Computed values

Crystal, Space group, Method, Remark, Result, observed
β-vanadium pentoxide, -, r2SCAN+U, -, theoretical density 3.71 g/cm3; decomposition energy ΔE_d (compound minus competing phases) 23 meV per atom, "V2O5 (orthorhombic, Pmmn): density = 3.35 g/cm³"
CdZnAgPd, F-43m, DFT-r2SCAN, -, theoretical density 9.995 g/cm3; mean distance to the closest neighbouring atom 2.766 angstrom; a-axis lattice constant 6.387 angstrom; mean bond length between the Cd site and its 8 nearest neighbours 2.766 angstrom, -
Al2ScGaN4, Cm, DFT-HSE06, -, theoretical density 5.012 g/cm3; mean distance to the closest neighbouring atom 2.043 angstrom; a-axis lattice constant 9.817 angstrom; unit cell dimension b 2.979 angstrom; cell parameter along the c axis 5.171 angstrom; angle between the a and c axes of the conventional cell 100.1 deg, -
TaYPbSrO6, P42/n, DFT-r2SCAN, -, theoretical density 7.68 g/cm3; cohesive energy (E_coh) 6.39 eV per atom, -
Al8RhRu3, Immm, DFT-r2SCAN, -, theoretical density 6.256 g/cm3; mean distance to the closest neighbouring atom 2.579 angstrom; a-axis lattice constant 4.431 angstrom; unit cell dimension b 8.411 angstrom; cell parameter along the c axis 8.859 angstrom; Ru–neighbour distance averaged over the 14 closest atoms 2.781 angstrom, -
A15 V3Sb, Pm-3n, DFT-r2SCAN, -, theoretical density 7.706 g/cm3; mean distance to the closest neighbouring atom 2.527 angstrom; a-axis lattice constant 4.910 angstrom; mean bond length between the V site and its 14 nearest neighbours 2.853 angstrom, a = 4.941 Å (A15)
PdSeS, P212121, r2SCAN+rVV10, -, theoretical density 5.86 g/cm3; decomposition energy ΔE_d (compound minus competing phases) 14 meV per atom; cohesive energy (E_coh) 3.73 eV per atom, -
Co4Ge, R-3m, DFT-r2SCAN, -, theoretical density 9.05 g/cm3; cohesive energy (E_coh) 4.53 eV per atom; density of states at the Fermi energy 0.78 per eV per atom, -
CrMn3, Cm, DFT-r2SCAN, -, theoretical density 6.11 g/cm3; cohesive energy (E_coh) 3.13 eV per atom; density of states at the Fermi energy 0.56 per eV per atom, -
amorphous Cu56B22P22, -, DFT-r2SCAN, a learned potential made the glass, density (d) 5.941 g/cm3; per-atom formation energy 0.132 eV per atom, -
amorphous Ga0.52In0.35W0.13O1.695, -, r2SCAN+rVV10, a learned potential made the glass, density (d) 6.152 g/cm3; Young's modulus of elasticity 99.835 GPa; mean coordination of the cations 5.032; average distance between bonded atoms 1.983 angstrom; per-atom formation energy -1.979 eV per atom, -
ordered NiSe0.5S0.5, Pmmn, r2SCAN+rVV10, -, theoretical density 6.38 g/cm3; decomposition energy ΔE_d (compound minus competing phases) 6 meV per atom; cohesive energy (E_coh) 4.33 eV per atom, -
amorphous Hf0.39La0.26Al0.24Ta0.11O1.805, -, r2SCAN+rVV10, a learned potential made the glass, density (d) 7.209 g/cm3; Young's modulus of elasticity 120.990 GPa; mean coordination of the cations 6.079; average distance between bonded atoms 2.169 angstrom; per-atom formation energy -3.560 eV per atom, -
PbAu3Ca4, P4/mmm, DFT-PBEsol, -, theoretical density 8.22 g/cm3; decomposition energy ΔE_d (compound minus competing phases) 15 meV per atom; density of states at the Fermi energy 0.56 per eV per atom, -
amorphous Si0.69Y0.31O1.845, -, r2SCAN+rVV10, a learned potential made the glass, density (d) 3.194 g/cm3; Young's modulus of elasticity 77.811 GPa; mean coordination of the cations 4.692; average distance between bonded atoms 1.901 angstrom; per-atom formation energy -3.228 eV per atom, -
amorphous Si0.61Al0.23Ge0.16O1.885, -, r2SCAN+rVV10, a learned potential made the glass, density (d) 2.626 g/cm3; Young's modulus of elasticity 71.827 GPa; mean coordination of the cations 4.019; average distance between bonded atoms 1.669 angstrom; per-atom formation energy -2.774 eV per atom, -
FeGa2S5, Pmn21, r2SCAN+rVV10, -, theoretical density 3.63 g/cm3; decomposition energy ΔE_d (compound minus competing phases) 161 meV per atom; cohesive energy (E_coh) 3.86 eV per atom, -
PdNi2Co2As, Cmcm, DFT-PBEsol, -, theoretical density 9.61 g/cm3; decomposition energy ΔE_d (compound minus competing phases) 64 meV per atom; density of states at the Fermi energy 0.84 per eV per atom, -
YLa2B3O9, C2/c, DFT-r2SCAN, -, theoretical density 4.99 g/cm3; decomposition energy ΔE_d (compound minus competing phases) 36 meV per atom; cohesive energy (E_coh) 7.03 eV per atom, -
L12 TiPd3, Pm-3m, DFT-r2SCAN, -, theoretical density 10.33 g/cm3; decomposition energy ΔE_d (compound minus competing phases) 9 meV per atom; cohesive energy (E_coh) 4.90 eV per atom; density of states at the Fermi energy 0.30 per eV per atom, -
SnAgCuBaS3Se, P1, DFT-HSE06, -, theoretical density 4.854 g/cm3; mean distance to the closest neighbouring atom 2.472 angstrom; a-axis lattice constant 6.374 angstrom; unit cell dimension b 6.470 angstrom; cell parameter along the c axis 6.500 angstrom; Ag–neighbour distance averaged over the 5 closest atoms 2.852 angstrom, -
CrGaFe2O6, Pna21, r2SCAN+U, -, theoretical density 5.23 g/cm3; decomposition energy ΔE_d (compound minus competing phases) 4 meV per atom, -
CuAgO, Cmme, r2SCAN+U, -, theoretical density 6.85 g/cm3, -
Sn2ZnCdCs4, P42/m, r2SCAN+rVV10, -, theoretical density 4.36 g/cm3; decomposition energy ΔE_d (compound minus competing phases) 48 meV per atom; cohesive energy (E_coh) 1.87 eV per atom, -
Ta3TiCu3O11, C2221, DFT-r2SCAN, -, theoretical density 7.68 g/cm3; decomposition energy ΔE_d (compound minus competing phases) 53 meV per atom; cohesive energy (E_coh) 6.40 eV per atom, -
Sc2CrMoN5, P2/m, DFT-r2SCAN, -, theoretical density 5.49 g/cm3; decomposition energy ΔE_d (compound minus competing phases) 88 meV per atom; cohesive energy (E_coh) 5.80 eV per atom; density of states at the Fermi energy 0.11 per eV per atom, -
amorphous Al0.59Sc0.27Ti0.09Si0.05O1.57, -, a learned potential, -, mass per unit volume 3.223 g/cm3; atomic density 84.704 atoms/nm³; average cation CN 4.919, -
InV3, Pm-3n, DFT-r2SCAN, -, theoretical density 7.323 g/cm3; mean distance to the closest neighbouring atom 2.549 angstrom; a-axis lattice constant 4.951 angstrom; mean bond length between the V site and its 14 nearest neighbours 2.877 angstrom, -
HoCu4Al8, I4/mmm, DFT-r2SCAN, -, theoretical density 5.44 g/cm3; decomposition energy ΔE_d (compound minus competing phases) -7 meV per atom; density of states at the Fermi energy 0.25 per eV per atom, -
V4CrSe8, F-43m, DFT-r2SCAN, elastically unstable, theoretical density 5.36 g/cm3, -
AlNbIrTe5, P-1, r2SCAN+rVV10, -, theoretical density 7.29 g/cm3; decomposition energy ΔE_d (compound minus competing phases) 217 meV per atom; cohesive energy (E_coh) 4.12 eV per atom; density of states at the Fermi energy 0.23 per eV per atom, -
Ti3RuO8, Immm, DFT-r2SCAN, -, theoretical density 4.91 g/cm3; decomposition energy ΔE_d (compound minus competing phases) 46 meV per atom; cohesive energy (E_coh) 6.34 eV per atom; density of states at the Fermi energy 0.05 per eV per atom, -